Simulation summary

According to HSE06, Sb replacing Sn (Sb_{Sn}) in dolomite-type CaSn(BO₃)₂ has a transition level above valence band (+1/-1) of 4.07 eV and a transition level below conduction band (+1/-1) of 1.81 eV.
At the r2SCAN+rVV10 level, cubic Tb₄Bi₃ in I4̄3d shows a states at the Fermi level per eV per atom of its element (Tb 5d) of 0.89, a states at the Fermi level per eV per atom of its element (Bi 6s) of 0.007 and a states at the Fermi level per eV per atom of its element (Bi 6p) of 0.079.
According to r2SCAN+rVV10, monoclinic SrLaAgS₃ in C2/m has a nearest neighbours (Ag–S) of 2.55 Å, a nearest neighbours (La–S) of 2.84 Å and a nearest neighbours (Sr–S) of 3.03 Å.
According to PBEsol, cubic TiHfZn₄ in F4̄3m (fixed TiNbZn₄ cell) has a density of states within about 0.2 eV of the Fermi level of 0.718 states/eV per atom, a spin polarisation near the Fermi level of -32.28 % and a largest spin moment on one atom of 1.037 μB.